Calculated properties

formula  symmetry  method  result
orthorhombic Sc3GaO6  Pna2_1, #33  HSE06  cell volume (40 atoms) 473.2 Å³
orthorhombic HfTiN  Pmn2_1, #31  vdW-DF-cx  cell volume (Z = 2) 82.30 Å³; volume per atom 13.72 Å³
triclinic Sn3SiS4Te4  P1, #1  LDA  cell volume 350.5 Å³; number of formula units Z 1
Co3Cu3C2  R32  GGA-PBEsol  cell volume (hexagonal axes, 24 atoms) 236.5 Å³
tetragonal titanium orthosilicate  P-42_1m, #113  LAK  cell volume (12 atoms) 110.6 Å³; volume per atom 9.217 Å³
monoclinic Sn3SiO8  P2/m, #10  rigid-ion Morse (force field)  cell volume (12 atoms) 132.3 Å³
trigonal RuAl2  P-3m1, #164  GGA-PBEsol  cell volume 44.06 Å³; number of formula units Z 1
tetragonal CaZnBi  I4/mmm, #139  PET-OMAD-S (machine-learned potential)  cell volume 302.4 Å³; number of atoms in the cell 12
AgTaP2  R-3m  PET-OMat-S (machine-learned potential)  cell volume (hexagonal axes, 12 atoms) 207.3 Å³
tetragonal Y2P  P4/nmm, #129  r²SCAN  cell volume 140.3 Å³; number of formula units Z 2; volume per atom 23.39 Å³
tetragonal Sc2TiNbGe2  P-4m2, #115  r²SCAN  cell volume 112.3 Å³; number of atoms in the cell 6
monoclinic TiMo4Co  C2/m, #12  EAM (force field)  cell volume (Z = 2) 184.1 Å³
NaCl-type cerium nitride  -  LDA  cell volume (Z = 4) 122.0 Å³
trigonal platinum diselenide  P-3m1, #164  rVV10  cell volume (Z = 1) 65.73 Å³; volume per atom 21.91 Å³
TmTe3  Cmcm  optB86b-vdW  cell volume (Z = 4) 468.5 Å³
triclinic Si11GeN16  P1, #1  GGA-PBEsol  cell volume 298.8 Å³; number of formula units Z 1; volume per atom 10.67 Å³